DFT results

| Compound | Space group | Case | Method | Remark | Result |
|---|---|---|---|---|---|
| AgInS2(101) (I-42d)/AgGaSe2(101) (I-42d) | - | - | HSE | not checked against measurements | valence band offset ΔE_v (positive if lower in the substrate) -0.33 eV; conduction band offset ΔE_c (positive if lower in the substrate) -0.27 eV |
| PbS | P6_3mc | - | r2SCAN+rVV10 | - | Pb phonon band center 62 1/cm; S phonon band center 166 1/cm |
| RbH2PO2 | Pnma | chlorine-on-oxygen substitution (ClO) | HSE | further charges may be stable | ε(-1/+1) − E_v 3.70 eV; E_c − ε(-1/+1) 3.08 eV |
| NiIr3Si2 | P-4m2 | - | r²SCAN | - | Fermi-level DOS projected onto Ni 3d orbitals (per eV per Ni atom) 0.43; Fermi-level DOS projected onto Ir 5d orbitals (per eV per Ir atom) 0.66; Fermi-level DOS projected onto Si 3p orbitals (per eV per Si atom) 0.17 |